At the r2SCAN+rVV10 level, wurtzite zinc telluride shows an elastic stiffness constant C11 of 87.4 GPa, an elastic stiffness constant C12 of 38.7 GPa, an elastic stiffness constant C13 of 27.6 GPa, an elastic stiffness constant C33 of 105 GPa and an elastic stiffness constant C44 of 20.2 GPa. At the r2SCAN shifted to the HSE06 gap level, UO2(SeO4) (uranyl selenate) [P2_1/c] shows a static refractive index n(0) of 1.83, an ε_∞ of 3.33, a refractive index n (λ = 589 nm) of 1.86, a double refraction at long wavelengths of 0.056, a birefringence (λ = 589 nm) of 0.044 and a constringence of 30.